Calculated properties

With HSE06@PBE, we obtain for Ga4P2SbAs (Cm) (1 + 1 superlattice) a calculated band gap of 0.77 eV. Calculations on RbSrSb (Pnma) with HSE06 hybrid DFT yield a calculated band gap of 2.01 eV.